tetragonal ZrOS (space group P4/nmm) by GGA-PBE -> bulk modulus 168 GPa
TiSiC₂ (space group P3m1) by GGA-PBEsol -> formation energy -0.11 eV per atom
YPb3S4 (space group Pm-3m) by DFT-LDA -> shear modulus (Hill average) 22.95 GPa, Young's modulus (Hill average) 62.14 GPa, highest zone-centre vibration of the computed cell 177.2 cm⁻¹, energy of mixing from YS and PbS in the Fm-3m structure 107.6 meV/atom, Poisson's ratio (Hill average) 0.354, longitudinal speed of sound in a polycrystal 3.728 km/s
NaRbHI (space group P4mm), [001] axis strained uniaxially by +2% by GW (G0W0@LDA) -> calculated band gap 5.31 eV
Au₃AgS₂ (space group R3̄m) by HSE06 hybrid DFT -> calculated least direct gap 2.37 eV
D022 Pd₃Nb by PET-OMAD-S (machine-learned potential) -> shear modulus (Hill average) 88.20 GPa, Young's modulus (Hill average) 231.9 GPa, elastic constant C11 285.8 GPa, elastic constant C12 175.1 GPa, elastic constant C13 163.6 GPa, elastic constant C33 301.2 GPa
Sr2ZnMoN4 (space group I-4) by GGA-PBE -> density 5.07 g/cm³, energy above competing phases 68 meV/atom, cohesive energy 4.59 eV/atom
ordered FeSb₀.₅As₀.₅ (space group Pmmn) by r2SCAN meta-GGA -> volume 16.6 Å³ per atom